Simulation summary

Task: estimate the RPBE result for the (10-10) surface of theta-TaN [P-6m2].
Answer: RPBE-calculated nitrogen adsorption energy ΔE_N* -1.26 eV

Task: estimate the RPBE result for ordered Hf1.5Zr0.5N [Pm, monoclinic] (slab: large) (remark: −2.84 eV and −2.16 eV on other faces).
Answer: RPBE-calculated nitrogen adsorption energy ΔE_N* -3.28 eV

Task: estimate the RPBE result for the (111) face of yttrium hexaboride (YB6) [Pm-3m, cubic].
Answer: RPBE-calculated nitrogen adsorption energy ΔE_N* -0.26 eV

Task: estimate the RPBE result for MnFe5Ge3 (0001) [P-31m, trigonal].
Answer: RPBE-calculated nitrogen adsorption energy ΔE_N* 0.06 eV